{"compound": "MgTiO3", "space_group": "P4mm", "method": "LDA", "unit-cell volume [Å³]": 58.66, "number of formula units Z": 1}
{"compound": "CdO", "space_group": "P63/mmc", "method": "HSE06", "unit cell volume [Å³]": 61.32, "number of formula units Z": 2}